Simulation summary

Formula & Symmetry & Functional & Result & measured \\
\hline
RuAl & P-6m2 & PBE & lowest ω_opt(Γ) (< 0 if imaginary) 226.1 cm⁻¹ & - \\
CaPbO₂ & P4/nmm & r2SCAN & calculated band-gap energy 2.06 eV & - \\
CaMg₃O₄ & Pm3̄m & PET-OMAD-S (machine-learned potential) & directionally averaged lattice thermal conductivity κL at 300 K 12.89 W/(m K); Tr(κL)/3 at 300 K with zero isotopic mass variance 13.07 W/(m K) & - \\
LiCrSe2 & I41/amd & PBE & theoretical density 4.78 g/cc; energy relative to the most stable decomposition products 130 meV atom⁻¹; cohesive energy per atom 3.46 eV/atom; DOS(EF) 0.27 per eV per atom & - \\
rubidium fluoride & Fm3̄m & PBE & calculated Eg (direct) 5.478 eV & band gap 10.3 eV (NaCl structure) \\
Cs3CdH5 & I4/mcm & r2SCAN+rVV10 & enthalpy of formation -0.29 eV/atom & - \\
NiBe₄Al & R3m & r2SCAN & theoretical density 3.55 g/cc; energy relative to the most stable decomposition products 62 meV atom⁻¹; cohesive energy per atom 4.15 eV/atom; DOS(EF) 0.17 per eV per atom & - \\
LuRu & Pm-3m & LDA & electronic DOS in a window of about ±0.4 eV centered on the Fermi energy 0.942 states/eV per atom & - \\